Task: estimate the HSE result for K3Cu2ZnF9 in P-3m1, No. 164.
Answer: magnitude of the largest Cu magnetic moment within atomic spheres 0.86 Bohr magnetons

Task: estimate the HSE result for ZrInSe in P4/nmm, No. 129.
Answer: lowest q = 0 optical phonon frequency ν_opt (minus sign if imaginary) 39.94 cm-1

Task: estimate the LAK result for In2SeBr4 in I4/mmm, No. 139.
Answer: V/N 37.1 A^3/atom

Q: What does HSE06+BSE give for CH4N2Se in P21212, No. 18 (at a pressure of 1 GPa)?
A: The exciton binding energy (lowest direct state) is 1.446 eV, the energy of the lowest optically active exciton is 3.210 eV and the n at 589 nm including e–h interaction is 2.048.

Task: estimate the r2SCAN with HSE06 band edges result for the V_Rh defect in delafossite AgRhO2.
Answer: unpaired-electron count n_unp at a net charge of 0 3, unpaired-electron count n_unp at a net charge of -1 2, unpaired-electron count n_unp at a net charge of -2 1 and unpaired-electron count n_unp at a net charge of -3 0.00

Task: estimate the G₀W₀@r2SCAN result for MgZr4N5 in I4/m, No. 87.
Answer: excited-electron lifetime at 2 eV from one-shot GW 7.1 fs, electron inelastic mean free path λ at 2 eV in the G0W0 approximation 4.5 nm, electron inelastic mean free path λ at 5 eV in the G0W0 approximation 1.2 nm, quasihole lifetime at 2 eV from one-shot GW 5.0 fs and hole λ_inel (2 eV, G₀W₀) 3.7 nm

Q: What does r²SCAN give for TaPtGa in P63/mmc, No. 194?
A: The color coordinate L* is 77, the a* is 2, the CIELAB b* is 2 and the chroma in the CIE L*a*b* colour space is 3.

Task: estimate the r²SCAN result for a (210) slab of Sc6Ni8Ir8Si7 in Fm-3m, No. 225 (nonmagnetic calculation).
Answer: E_surf 1.97 J m-2